Simulation summary

r²SCAN+rVV10 predicts that NaMgSb (P4/nmm) (at 300 K) has a frequency at 50% cumulative lattice thermal conductivity for 100 nm grains of 58 cm-1 and a frequency at 90% cumulative lattice thermal conductivity for 100 nm grains of 235 cm-1. DFT-r2SCAN gives MnAl₂Si (P6₃/mmc) a net magnetic moment μ of 0.00 μB/atom. DFT-HSE06 predicts that SrZnAg (P-6m2) (on the lattice of SrAuAg) (remark: doubtful) has a Fermi-surface average of v_F of 6.402 10⁵ m/s. DFT-HSE06 predicts that Ni₂PdTiO₆ (R3) has a largest magnitude of the magnetisation integrated over one Ni-centred atomic sphere of 1.69 Bohr magnetons. r²SCAN+rVV10 predicts that Fe₂SiO₃Se (Ima2) has a net magnetic moment μ of 0.00 μB/atom. r²SCAN+rVV10 gives MoHg₈P₁₅ (Cm) a bulk modulus B_0 of 31 GPa. DFT-PBEsol gives TaSi₇C₈ (P3m1) a theoretical band gap E_g of 0.00 eV. r²SCAN+rVV10 with HSE06 band edges gives Bi₂Se₃O₁₀(100) (C2/c) on a MgS(100) (Fm3̄m) substrate a VBM of Bi₂Se₃O₁₀ relative to MgS of -2.50 eV and a CBM of Bi₂Se₃O₁₀ relative to MgS of -1.64 eV. DFT-r2SCAN gives BaPd₃Bi₂ (C2/m) an unscreened plasma frequency of 3.05 eV, a r.m.s. Fermi speed of 4.22 ×10⁵ m/s, a figure of merit ρ_0λ of 23.7 ×10⁻¹⁶ Ω m², a plasma frequency along the direction where it is lowest of 2.11 eV, a maximum Drude plasma frequency of 4.07 eV and a resistivity scaling figure of merit ρλ for the best axis of 14.0 ×10⁻¹⁶ Ω m². PET-OMat-S (machine-learned potential) predicts that Y6TeS12 (R-3) (remark: without LO-TO splitting) has a highest phonon wavenumber at q = 0 (without LO–TO splitting) of 319 cm-1. DFT-r2SCAN gives Fe₃RhAs₈ (P2/m) an iron 3d occupation number per atom of 7.0, a normalized first moment of the occupied Fe 3d projected density of states about E_F of -2.04 eV, a rhodium 4d occupation number per atom of 8.2, a normalized first moment of the occupied Rh 4d projected density of states about E_F of -3.45 eV, an arsenic 4s occupation number per atom of 1.7 and a normalized first moment of the occupied As 4s projected density of states about E_F of -11.37 eV. BLYP gives Sr₂SnP₂ (Immm) an electronic DOS in a window of about ±0.2 eV centered on the Fermi energy of 0.317 states/eV per atom. DFT-r2SCAN predicts that Zr₄ZnO₂ (Cmcm) has an average Bader charge of Zr of 1.17 e, an average Bader charge of Zn of -1.64 e and an average Bader charge of O of -1.52 e. HSE06 + spin-orbit coupling predicts that CaAu₂SnSe₄ (I222) has an undoped conductivity σ divided by scattering time τ at 900 K of 8.6e-05 ×10¹⁸ per Ω m s. DFT-r2SCAN gives Y2Mg (P4/mmm) a density of states at the Fermi level of 1.05 per eV per atom. DFT-HSE06 predicts that the (100) surface plane of ordered Ga₀.₂₅Al₀.₇₅P (P4̄3m) (terminated by Ga (out of GaAl), with 2 P beneath, from the bulk band edges) has a surface electron affinity (EA) of 3.41 eV. DFT-r2SCAN predicts that FePd2Pt (Fmmm) has an a-axis lattice constant of 5.468 Å, a unit-cell parameter b of 5.467 Å, a c-axis lattice parameter of 7.761 Å, a density ρ of 13.28 g/cm3, an average nearest-neighbor distance of 2.734 Å and an average distance from Pt to its 12 nearest neighbors of 2.737 Å. DFT-HSE06 gives C₁₂H₁₂IN₃O (P1̄) a theoretical band gap E_g of 3.69 eV. WC predicts that the (100) surface plane of LiVF₄ (Cmmm) (9.6 Å film) has a WF of 6.89 eV. MACE-MPA-0 (machine-learned potential) gives Ba₃Ti₂S₆ (I4/mmm) (-1% biaxial strain in the (001) plane) a softest optical mode frequency at q = 0 (negative if unstable) of 43.86 cm-1. DFT-r2SCAN gives Ba₂ZnSn₇ (P4̄m2) a bare conduction-electron plasma energy E_p of 4.66 eV, an unscreened plasma energy (minimum over polarisation directions) of 1.20 eV, an energy of the lowest-lying plasmon of 11.07 eV, a plasmonic quality factor −ε_1/ε_2 at 633 nm of 0.15, a solar absorptance of an opaque sample of 36 % and a visible light transmission (VLT) through a 10 nm film of 22 %. r²SCAN+rVV10 predicts that Ba(OH)Br·2H₂O (P4/nmm) has a hull distance of 0.0 meV/atom, a cohesive energy per atom of 3.96 eV atom⁻¹ and a density ρ of 3.75 g/cm3. r²SCAN+rVV10 predicts that a Ca₃SiO(100) (Pnma)/KAuO₂(011) (Pmmm) stack has an ideal work of separation (W_sep) of 1.44 J/m^2 and a smallest cross-interface atomic separation of 2.25 Å. DFT-r2SCAN gives Sc₄NiAl₃ (P4/mmm) a L* (CIELAB colour) of 78, an a* (CIELAB colour) of 1, a CIE 1976 b* coordinate of 3 and a CIELAB chroma C* of 3.